r2SCAN meta-GGA run on potassium tetrahydridozincate in Pnma finished: magnetic moment = 0.00 Bohr magnetons per atom